| Crystal | Symmetry | Theory | Result |
|---|---|---|---|
| monoclinic CF6O | P21, #4 | HSE06+D3 | calculated band gap 6.60 eV |
| Pt6Cu3Al | P21/m | r2SCAN meta-GGA | plasma frequency 3.36 eV; rms Fermi velocity 3.25 ×10⁵ m/s; resistivity times mean free path 15.9 ×10⁻¹⁶ Ω m²; lowest plasma frequency 2.85 eV; highest plasma frequency 3.91 eV; resistivity times mean free path along best axis 11.5 ×10⁻¹⁶ Ω m² |
| tetragonal Al5CoRu4 | P4/mmm, #123 | MACE-MPA-0 (machine-learned potential) | elastic constant C44 117.0 GPa; Poisson's ratio (Hill average) 0.241; longitudinal speed of sound in a polycrystal 6.801 km/s; transverse speed of sound in a polycrystal 3.972 km/s; elastic Debye temperature 554.3 K |
| tetragonal Cu2O5S2Sc2Sr3 | I4/mmm, #139 | r²SCAN0 | formation energy -2.74 eV per atom |